Computed values

Compound	Space group	Theory	Result
CaRuSn	P4/nmm, no. 129	r2SCAN	unit cell volume (Z = 2) 142.3 Å³; volume per atom 23.72 Å³
CoGe2	Cmce, no. 64	RPBE	unit cell volume 359.4 Å³; number of formula units Z 8
TcTe7S4O27Cl	P1, no. 1	r2SCAN+rVV10	unit cell volume (Z = 1) 601.2 Å³
MgTiCl6	P-3	r2SCAN	unit cell volume (Z = 3) 586.4 Å³
Fe2AsO	Imma, no. 74	PBEsol	unit cell volume (Z = 4) 231.9 Å³; volume per atom 14.49 Å³
MgZn2O3	Cmc21	HSE06+D3	unit cell volume 278.4 Å³; number of formula units Z 4
Sr5NiCr4O14	C2/m, no. 12	PBE+U	unit cell volume 647.0 Å³; number of atoms in the cell 48
Zn2MnGa2N5	P1	r2SCAN+rVV10	unit cell volume (10 atoms) 111.9 Å³; volume per atom 11.19 Å³
C5SnN8	I-4, no. 82	PBEsol	unit cell volume (Z = 2) 244.5 Å³
TiTa2Ir	P42/mmc, no. 131	LAK	unit cell volume 136.6 Å³; number of atoms in the cell 8
Ne	Fm-3m, no. 225	vdW-DF3-opt2	unit cell volume (4 atoms) 76.76 Å³
SbOBr	P4/nmm, no. 129	HSE06+D3	unit cell volume 121.5 Å³; number of atoms in the cell 6; volume per atom 20.25 Å³
GeSi4C5	P3m1, no. 156	GFN1-xTB (tight binding)	unit cell volume (10 atoms) 114.9 Å³
BaSr3In2O6Cl2	Cmm2, no. 35	r2SCAN+rVV10	unit cell volume 985.6 Å³; number of atoms in the cell 56
Cu2AlCl6	P-1	r2SCAN+U+rVV10	unit cell volume (Z = 2) 434.9 Å³
Rb3NbS2Te2	Fmm2, no. 42	LDA	unit cell volume 1114 Å³; number of formula units Z 4
CaGaBr	P4/nmm, no. 129	r2SCAN+rVV10	unit cell volume 151.3 Å³; number of formula units Z 2
In2ZrF6	P-3m1	r2SCAN	unit cell volume (Z = 1) 191.2 Å³
Y2MgZn6	P-3m1, no. 164	r2SCAN	unit cell volume (9 atoms) 168.0 Å³
LiAg3	Pm-3m, no. 221	MACE-MPA-0 (machine-learned potential)	unit cell volume (4 atoms) 69.25 Å³; volume per atom 17.31 Å³
YF3	Pm-3m, no. 221	rSCAN	unit cell volume 81.73 Å³; number of atoms in the cell 4
Si2O3(CO3)	C2	r2SCAN0	unit cell volume (Z = 2) 275.6 Å³
Nb4Ni	C2/m, no. 12	MACE-MPA-0 (machine-learned potential)	unit cell volume (Z = 2) 168.6 Å³
Zr6PtIn	Pm-3, no. 200	vdW-DF-cx	unit cell volume 165.2 Å³; number of atoms in the cell 8
Sn2GeSiO8	C2, no. 5	SevenNet-0 (machine-learned potential)	unit cell volume (24 atoms) 423.7 Å³
scheelite-type LuVO4	I41/a	PET-OMAD-S (machine-learned potential)	unit cell volume 271.4 Å³; number of atoms in the cell 24
HgGeBi2	P3m1, no. 156	PET-MAD-S 1.6 (machine-learned potential)	unit cell volume (4 atoms) 143.7 Å³; volume per atom 35.93 Å³
Mg5Hf7Zr2N14	C2/m, no. 12	r2SCAN	unit cell volume (56 atoms) 634.5 Å³
corundum-type In2O3	R-3c	r2SCAN+D3(BJ)	unit cell volume (hexagonal axes, 30 atoms) 379.6 Å³
NiHf2Te2	P-3m1, no. 164	r2SCAN+rVV10	unit cell volume (Z = 1) 124.1 Å³
wurtzite InSb	P63mc, no. 186	LDA	unit cell volume (Z = 2) 135.0 Å³
Ba3CoMnO6	R-3c, no. 167	PBE+U	unit cell volume (hexagonal axes) 982.7 Å³; number of atoms in the cell 66; volume per atom 14.89 Å³